orthorhombic KNO$_{2}$ (potassium nitrite) in Imm2, no. 44 by LDA → unit cell volume 133.2 Å³, number of atoms in the cell 8, volume per atom 16.65 Å³
orthorhombic TiIrPtFe in Pmmm, no. 47 by PBEsol → unit cell volume (Z = 1) 54.49 Å³, volume per atom 13.62 Å³
HfSeS in P3m1 by r2SCAN+rVV10 → unit cell volume (Z = 1) 71.28 Å³, volume per atom 23.76 Å³
monoclinic Ag$_{2}$CdGeSe$_{2}$S$_{2}$ in C2, no. 5 by r2SCAN+rVV10 → unit cell volume (Z = 2) 386.1 Å³